According to DFT-PBEsol, MgTiO₃ [C2/m, monoclinic] has a frequency of the lowest Γ-point optical mode (negative values denote imaginary frequencies) of 108.9 cm⁻¹, an average electronic part of the relative permittivity of 3.976, a lattice thermal conductivity at 300 K, averaged over x, y and z of 10.29 W/mK, an average κ_L at 300 K (isotopically pure) of 10.40 W/mK and an isotropically averaged refractive index n(λ → ∞) of 1.994. As measured, MgTiO3 (R-3) has a thermal conductivity of 6.7 W/(m K) (ceramic, 298 K, 1.7% porosity). As measured, MgTiO3 (geikielite (hexagonal), R-3) has a refractive index of 2.19 (mean index).
According to DFT-r2SCAN, FePdPt₂ [P4/mmm, tetragonal] (uniaxial strain ∥ [110]: +0.75%) has a frequency of the lowest Γ-point optical mode (negative values denote imaginary frequencies) of 104.5 cm⁻¹.
At the DFT-r2SCAN level, LiCuGa₂Se₂S₂ [C2, monoclinic] ((010)-plane biaxial strain: +2.4%) shows a frequency of the lowest Γ-point optical mode (negative values denote imaginary frequencies) of 73.77 cm⁻¹.
At the DFT-PBEsol level, Y₂Se₂Te [P-3m1, trigonal] shows a frequency of the lowest Γ-point optical mode (negative values denote imaginary frequencies) of 76.89 cm⁻¹, an average electronic part of the relative permittivity of 9.217 and an isotropically averaged refractive index n(λ → ∞) of 3.036.
According to MACE-MPA-0 (machine-learned potential), SrTiSb [I4/mmm, tetragonal] has a frequency of the lowest Γ-point optical mode (negative values denote imaginary frequencies) of 72.64 cm⁻¹.
According to DFT-HSE06, Pt3Pd [Pm-3m] has a frequency of the lowest Γ-point optical mode (negative values denote imaginary frequencies) of 127.8 cm⁻¹.
According to DFT-r2SCAN, CsAuCl6 [R-3] has a frequency of the lowest Γ-point optical mode (negative values denote imaginary frequencies) of 42.27 cm⁻¹, an average electronic part of the relative permittivity of 3.950 and an isotropically averaged refractive index n(λ → ∞) of 1.987.
According to DFT-PBEsol, Ga2Al4P3As3 [P3m1] has a frequency of the lowest Γ-point optical mode (negative values denote imaginary frequencies) of 44.59 cm⁻¹.
According to DFT-r2SCAN, KAlSbH [R3m, rhombohedral] has a frequency of the lowest Γ-point optical mode (negative values denote imaginary frequencies) of 85.60 cm⁻¹, an average electronic part of the relative permittivity of 6.074, an isotropically averaged refractive index n(λ → ∞) of 2.465 and a birefringence (n_e − n_o) of -0.627.
At the DFT-PBEsol level, In₅P₄Sb [R3m, rhombohedral] shows a frequency of the lowest Γ-point optical mode (negative values denote imaginary frequencies) of 28.18 cm⁻¹ and a 300 K lattice thermal conductivity (LTC) transverse to the c axis of 13.89 W/mK.
At the DFT-r2SCAN level, NiMgGa [Amm2, orthorhombic] shows a frequency of the lowest Γ-point optical mode (negative values denote imaginary frequencies) of 80.91 cm⁻¹.
At the DFT-PBEsol level, Li₃AcBi₂ [P-3m1, trigonal] shows a frequency of the lowest Γ-point optical mode (negative values denote imaginary frequencies) of 60.84 cm⁻¹.